First-principles data

Zr6Sn2Ge in P-62m / SevenNet-0 (machine-learned potential) / conventional cell volume (Z = 1): 202.1 Å³
MoRuBi4 in P2_12_12 / r2SCAN+rVV10 / conventional cell volume: 300.7 Å³ / number of atoms in the cell: 12
TaNb14Ru in P4/mmm / r²SCAN / conventional cell volume: 282.7 Å³ / number of atoms in the cell: 16 / volume per atom: 17.67 Å³
EuNiZnAl2 in Fmm2 / vdW-DF2 / conventional cell volume (Z = 4): 397.4 Å³ / volume per atom: 19.87 Å³
SrNiSnGe2 in I4mm / AM05 / conventional cell volume: 205.0 Å³ / number of atoms in the cell: 10 / volume per atom: 20.50 Å³
Zr2Tl3Al3 in P-4m2 / LDA / conventional cell volume (Z = 1): 158.5 Å³ / volume per atom: 19.81 Å³
InGa4P2Sb3 in R3m / r²SCAN / conventional cell volume (hexagonal axes): 793.4 Å³ / number of formula units Z: 3
NiPo in P63/mmc / r2SCAN+rVV10 / conventional cell volume (Z = 2): 79.48 Å³
BiInO3 in Pmc2_1 / r²SCAN / conventional cell volume (10 atoms): 154.4 Å³
NbTe3Se8 in C2/m / r2SCAN+D3(BJ) / conventional cell volume: 639.9 Å³ / number of formula units Z: 2
Ir6SiGe in I-42m / HSE / conventional cell volume: 220.8 Å³ / number of formula units Z: 2 / volume per atom: 13.80 Å³
Ta5Nb3O12 in R3 / HSE / conventional cell volume (hexagonal axes): 814.2 Å³ / number of atoms in the cell: 60 / volume per atom: 13.57 Å³
gamma-Cu3Sn in Fm-3m / GGA-PBEsol / conventional cell volume (16 atoms): 221.9 Å³
CdZn2STeSe in I2_12_12_1 / GGA-PBEsol / conventional cell volume (Z = 4): 532.8 Å³
C54 TiGe2 in Fddd / GGA-PBEsol / conventional cell volume (Z = 8): 371.7 Å³ / volume per atom: 15.49 Å³
NaZnSnSb in P212121 / r²SCAN / conventional cell volume: 424.2 Å³ / number of formula units Z: 4